r2SCAN+rVV10 with HSE06 band edges predicts that interstitial H in BaSe3 in P-421m (in the growth that favours it most) (remark: further charges may be stable) has a formation energy with Fermi level in mid gap of 1.56 eV.
r2SCAN+rVV10 predicts that BaTaNbS6 in No. 143 (at a temperature of 300 K) has a median free path (heat carriers) of 9.0 nm, a median speed (heat carriers) of 1.7 km/s and a median lifetime (heat carriers) of 5.0 ps.